PET-MAD (a learned potential that was trained on r²SCAN), at its own relaxed structure and not DFT's predicts that K2Si4O9 (P63/m) has an enthalpy of formation of -2.9 eV per atom. When K2Si4O9 (phase not stated) is measured, the formation enthalpy is -1035 kcal/mol (298 K, crystalline, from the elements). hybrid DFT (HSE06) predicts that orthorhombic SrSi6N8 (Imm2) has an enthalpy of formation of -1.2 eV per atom.